Computed values

PBEsol gives Li2AuIn (space group F-43m) a unit-cell volume of 265.7 Å³, a number of formula units Z of 4 and a volume per atom of 16.60 Å³.
rigid-ion Morse (force field) predicts that SnSiO4 (space group F-43m) has a unit-cell volume of 540.7 Å³, a number of atoms in the cell of 24 and a volume per atom of 22.53 Å³.
r2SCAN predicts that Sb4Se3Te3 (space group Immm) has a unit-cell volume of 588.7 Å³ and a number of formula units Z of 2.
PBE gives SiGe (space group Imm2) a unit-cell volume of 185.6 Å³, a number of formula units Z of 4 and a volume per atom of 23.20 Å³.
r2SCAN gives Fe5Si2B (space group I4/mcm) a unit-cell volume (32 atoms) of 335.7 Å³.
r2SCAN gives Ta2Ni3Pt3 (space group P21/m) a unit-cell volume (Z = 2) of 223.0 Å³ and a volume per atom of 13.94 Å³.
LDA predicts that C6H10N22O4 (space group P-1) has a unit-cell volume of 396.0 Å³ and a number of atoms in the cell of 42.
r2SCAN gives Co7Al3 (space group P4/mmm) a unit-cell volume (Z = 1) of 112.6 Å³ and a volume per atom of 11.26 Å³.
r2SCAN+rVV10 gives La6Sb2Te3S (space group C2/m) a unit-cell volume of 784.8 Å³, a number of formula units Z of 2 and a volume per atom of 32.70 Å³.
rigid-ion Morse (force field) predicts that Sr2ZrTiO6 (space group P4/mcc) has a unit-cell volume of 262.9 Å³ and a number of formula units Z of 2.
LDA gives rock-salt HfN (space group Fm-3m) a unit-cell volume of 88.97 Å³ and a number of atoms in the cell of 8.
PBEsol gives ZnSiN2 (space group P3m1) a unit-cell volume of 41.87 Å³ and a number of formula units Z of 1.
PBEsol gives zinc-blende GaN a unit-cell volume of 91.06 Å³ and a number of formula units Z of 4.
PBE predicts that corundum-type Ga2O3 has a unit-cell volume (hexagonal axes, Z = 6) of 303.2 Å³.
LDA gives CaSb4 (space group P21/c) (remark: doubtful: it relaxed to a cell whose proportions differ from the given one's by over 8%) a unit-cell volume (10 atoms) of 332.9 Å³.
r2SCAN+rVV10 predicts that SrC3 (space group Pnnm) has a unit-cell volume (Z = 4) of 224.0 Å³.
r2SCAN gives Ba2Zn2PSbF2 (space group P4mm) a unit-cell volume (Z = 1) of 178.3 Å³.
rVV10 predicts that GeSbS3 (space group R3m) has a unit-cell volume (hexagonal axes) of 340.9 Å³ and a number of formula units Z of 3.
WC gives rock-salt HgS a unit-cell volume (8 atoms) of 163.4 Å³.
rMS-RPBEl predicts that RhIn2 (space group Fm-3m) has a unit-cell volume (Z = 4) of 254.4 Å³.
RPBE gives α-TiPt a unit-cell volume (Z = 2) of 64.04 Å³.
PBEsol gives PNO (space group Cc) a unit-cell volume of 152.7 Å³, a number of formula units Z of 4 and a volume per atom of 12.72 Å³.
r2SCAN gives monoclinic KCrF3 a unit-cell volume of 289.6 Å³, a number of formula units Z of 4 and a volume per atom of 14.48 Å³.
PBEsol gives Sc4O (space group Pm-3m) a unit-cell volume (Z = 1) of 90.32 Å³.